{"formula": "Y₂Cu₂Ga₃", "sg": "C2/m", "xc": "r2SCAN", "average volume of yttrium atoms by Bader partitioning [Å³]": 16.1, "average volume of copper atoms by Bader partitioning [Å³]": 18.1, "average volume of gallium atoms by Bader partitioning [Å³]": 19.4}
{"formula": "CuCd₂Zn₄AlS₈", "sg": "P4̄2m", "xc": "r2SCAN", "V/N [Å^3/atom]": 20.6}
{"formula": "Cs₃InSb₂", "sg": "C2/m", "case": "temperature: 300", "xc": "Boltzmann equation in r2SCAN+rVV10", "mean phonon thermal conductivity κph at 300 K calculated using r2SCAN with van der Waals corrections [W m-1 K-1]": 0.30, "worst-direction phonon thermal conductivity kph at 300 K (Boltzmann transport, r2SCAN) [W m-1 K-1]": 0.17, "ratio of κL in the most conductive direction to that in the least conductive at 300 K (Boltzmann transport, r²SCAN)": 2.59, "mean phonon Γ/ω at 300 K (r2SCAN BTE) [%]": 4.44, "fractional contribution of intermode tunnelling to κph at T = 300 K from the phonon Boltzmann equation in r2SCAN [%]": 34.52}
{"formula": "Y3CuSe2", "sg": "C2/m", "xc": "r2SCAN", "ħω_p [eV]": 2.19, "rms band velocity at the Fermi level [×10⁵ m/s]": 2.68, "ρ·λ [×10⁻¹⁶ Ω m²]": 29.7, "min. plasma freq. [eV]": 1.87, "largest principal plasma frequency [eV]": 2.34, "ρ × λ (best axis) [×10⁻¹⁶ Ω m²]": 26.1}
{"formula": "Cu₂Ag₇", "sg": "P3̄1m", "case": "at 3 GPa", "xc": "HSE03", "calculated bandgap energy [eV]": 0.00}
{"formula": "HfTiIrPd", "sg": "F4̄3m", "xc": "r2SCAN", "interband imaginary permittivity ε″ at 3 eV": 5.8, "interband imaginary permittivity ε″ at 5 eV": 12}
{"formula": "Bi2Te3-type In₂Te₃", "case": "+3% uniaxial strain along [11-20]", "xc": "r2SCAN+D3(BJ)", "lowest ω_opt(Γ) (< 0 if imaginary) [cm⁻¹]": -47.08}
{"formula": "BaMg₅Si₂", "sg": "Immm", "xc": "r2SCAN", "volume-normalised absorption cross-section of a small spherical particle in water over 400–700 nm [μm²/μm³]": 11, "volume-normalised absorption cross-section of a small spherical particle in water over 700–1350 nm [μm²/μm³]": 4.0}
{"formula": "Li₂ZnSi", "sg": "F4̄3m", "xc": "PBEsol", "Voigt–Reuss–Hill shear modulus [GPa]": 54.88, "E_Hill [GPa]": 126.9, "stiffness matrix element C11 [GPa]": 104.6, "stiffness matrix element C12 [GPa]": 40.02, "stiffness matrix element C44 [GPa]": 78.24}
{"formula": "Fe₃Rh₅", "sg": "Cmmm", "xc": "r2SCAN", "shear modulus [GPa]": 82.1, "E-modulus [GPa]": 219, "Poisson's ratio": 0.33, "ρ [g cm⁻³]": 10.5, "B [GPa]": 220, "A^U": 2.0}
{"formula": "Mg₂Sn₂AsP₃", "sg": "C2", "case": "n-type carriers", "xc": "r2SCAN + spin-orbit coupling", "(PF/τ)_max (300 K, abs(S) ≥ 100 μV/K) [×10¹⁰ W/(m K² s)]": 15}
{"formula": "C₆H₁₆AuBF₄N₄", "sg": "C2/c", "xc": "r2SCAN + spin-orbit coupling", "spin-orbit-induced spin splitting in the valence band [meV]": 0.00, "valence-band spin-splitting constant [eV Å]": 0.00, "spin splitting of the conduction band [meV]": 0.00, "spin-splitting coefficient α for conduction electrons [eV Å]": 0.00}
{"formula": "Sc₅Rh₂In₄", "sg": "Pbam", "xc": "r2SCAN", "average volume of scandium atoms by Bader partitioning [Å³]": 12.1, "average volume of rhodium atoms by Bader partitioning [Å³]": 24.8, "average volume of indium atoms by Bader partitioning [Å³]": 28.7}
{"formula": "Zn₃O(SO₄)₂", "sg": "P2₁/m", "case": "zinc-site vacancy (V_Zn), site 2e at 0.37 0.25 0.26, in the growth that favours it most", "xc": "r2SCAN with HSE06 band edges", "remark": "further charges may be stable", "E_form (EF at midgap) [eV]": 1.35}
{"formula": "Mg2CdTe3", "sg": "Cc", "case": "(13-3) surface", "xc": "r2SCAN", "surface energy σ [J/m^2]": 0.35}
{"formula": "RbK₂CrF₈", "sg": "P2/m", "xc": "r2SCAN + spin-orbit coupling", "MAE per unit volume [MJ/m³]": 0.0051, "MAE [meV per magnetic atom]": 0.0062}
{"formula": "MgV₄O₈", "sg": "Pm", "xc": "HSE06", "calculated minimum direct band gap [eV]": 1.47}
{"formula": "Na2PdH2", "sg": "I4/mmm", "xc": "r2SCAN", "average Na Bader charge [e]": 0.82, "average Pd Bader charge [e]": -0.57, "average H Bader charge [e]": -0.53}
{"formula": "SrIrF₆·2H₂O", "sg": "P2₁/c", "xc": "r2SCAN", "bulk modulus [GPa]": 25}
{"formula": "Ba₂VN₃", "sg": "Cmce", "case": "sulfur-on-nitrogen substitution (S_N), site 8f at 0 0.1 0.37", "xc": "r2SCAN with HSE06 band edges", "remark": "further charges may be stable", "number of singly occupied orbitals in the +1 charge state": 0.00, "number of singly occupied orbitals in the 0 charge state": 1}
{"formula": "Nb₄BC₇", "sg": "P6̄m2", "xc": "PBEsol", "remark": "doubtful: the cell and its end members may not have kept one structure", "excess enthalpy over a mechanical mixture of P63/mmc NbB₂ and P63/mmc NbC₂ [meV/atom]": -64.48}
{"formula": "Ho2GeI2", "sg": "R-3m", "xc": "r2SCAN+rVV10", "V/N [Å^3/atom]": 31.7}
{"formula": "LiBa3Pu2O9", "sg": "P1", "xc": "r2SCAN+U", "E_form [eV per atom]": -2.96}
{"formula": "CuSiO₃", "sg": "Pmma", "xc": "r2SCAN+U+rVV10", "energy of the lowest non-altermagnetic order relative to the lowest altermagnetic order [meV per magnetic atom]": -0.4}